Calculated properties

| Formula | Symmetry | Theory | Result |
|---|---|---|---|
| Lu2CoGa3 | P-3m1 | r2SCAN | largest sphere-integrated spin magnetisation 1.63 Bohr magnetons; min E(other magnetic orders) − min E(altermagnetic orders) -171 meV per magnetic atom |
| orthorhombic Ba2MnSnSe5 | #36 | r²SCAN+rVV10 | largest sphere-integrated spin magnetisation 4.40 Bohr magnetons; min E(other magnetic orders) − min E(altermagnetic orders) -3.9 meV per magnetic atom |
| Fe2TaSn | Fm-3m | r2SCAN | largest sphere-integrated spin magnetisation 1.92 Bohr magnetons |
| tetragonal GdOAt | #129 | r²SCAN+rVV10 | largest sphere-integrated spin magnetisation 6.86 Bohr magnetons |